## rhombohedral Al3PdHf2 (space group No. 166)
DFT-LDA results
unit cell volume (hexagonal axes, 18 atoms): 293.1 Å³

## GeBiSbTe4 (space group I-4m2)
PW91 results
volume of the unit cell: 476.6 Å³
number of atoms in the cell: 14

## γ-AlTi (space group No. 123)
DFT-LDA results
volume of the conventional unit cell (Z = 1): 30.40 Å³

## monoclinic KHS2O7 (space group No. 14)
r²SCAN results
volume of the unit cell (Z = 4): 602.8 Å³

## tetragonal Fe3MnNi4 (space group No. 139)
DFT-LDA results
volume of the unit cell: 164.6 Å³
number of formula units Z: 2

## tetragonal AlRhCoTi (space group No. 119)
r²SCAN results
cell volume V: 106.5 Å³
number of atoms in the cell: 8
volume per atom: 13.31 Å³

## monoclinic TiMgSe3 (space group No. 8)
DFT-LDA results
unit-cell volume: 431.1 Å³
number of atoms in the cell: 20

## orthorhombic NiZrB4 (space group No. 65)
GGA-PBEsol results
conventional cell volume: 209.4 Å³
number of atoms in the cell: 24

## monoclinic Hf2SSe3 (space group No. 10)
rVV10 results
unit cell volume: 301.1 Å³
number of formula units Z: 2

## tetragonal MoHf5Si4 (space group No. 83)
r²SCAN results
cell volume V (Z = 1): 172.4 Å³

## orthorhombic PdWV6 (space group No. 47)
GGA-PBEsol results
volume of the unit cell: 107.3 Å³
number of formula units Z: 1
volume per atom: 13.41 Å³

## trigonal Gd3N2S (space group No. 164)
r²SCAN results
conventional cell volume: 104.3 Å³
number of formula units Z: 1

## orthorhombic Pt7NiZr (space group No. 42)
SevenNet-0 (machine-learned potential) results
cell volume (36 atoms): 566.1 Å³
volume per atom: 15.72 Å³

## WPtMo2S8 (space group P-6m2)
BEEF-vdW results
unit-cell volume: 239.8 Å³
number of atoms in the cell: 12

## CsICl4 (space group I4/mcm)
rev-vdW-DF2 results
cell volume (Z = 4): 894.5 Å³

## monoclinic In2ZnY (space group No. 12)
GGA-PBEsol results
cell volume: 173.5 Å³
number of formula units Z: 2